First-principles data

At the r2SCAN level, La3SbN2 (C2/m) shows a theoretical density of 6.48 g/cm³, an energy relative to the most stable decomposition products of 299 meV/atom, a cohesive energy (E_coh) of 5.26 eV per atom and a density of states at the Fermi level of 0.51 per eV per atom.

According to r²SCAN+U, ordered Hf0.5Ti0.5O2 (P-42_1m) has a theoretical density of 6.99 g/cm³. Experimentally, Hf0.5Ti0.5O2 (Pbcn) has a density of 7.21 g/cm³.

According to r2SCAN, amorphous W–N (64 at.% W and 36 at.% N) (remark: a learned potential made the glass) has a density (d) of 15.548 g/cm³, a mean coordination number (MCN) of 9.147, an average bond distance of 2.615 angstrom and a formation energy of 0.042 eV per atom.

At the r2SCAN level, ordered Mg0.5Cd0.5Cu (Fm-3m) shows a theoretical density of 7.139 g/cm³, an average nearest-neighbor distance ⟨dNN⟩ of 2.711 angstrom, an a-axis lattice constant of 6.261 angstrom and a mean Cd-site bond distance (CN = 8) of 2.711 angstrom.

According to r2SCAN, MoNb5B12 (P6/mmm) has a theoretical density of 6.96 g/cm³, a cohesive energy (E_coh) of 6.90 eV per atom and a density of states at the Fermi level of 0.378 per eV per atom.

At the r²SCAN+rVV10 level, NH4K6Na4Tl4Be6AlF30 (Cm) shows a theoretical density of 4.13 g/cm³, an energy relative to the most stable decomposition products of 7 meV/atom and a cohesive energy (E_coh) of 4.50 eV per atom.

According to r2SCAN, ZrTa5C2 (P21/m) has a theoretical density of 13.59 g/cm³, an energy relative to the most stable decomposition products of 110 meV/atom, a cohesive energy (E_coh) of 8.01 eV per atom and a density of states at the Fermi level of 0.49 per eV per atom.

At the r²SCAN+U+rVV10 level, MnZnGeO4 (P4_322) shows a theoretical density of 5.69 g/cm³ and an energy relative to the most stable decomposition products of 13 meV/atom.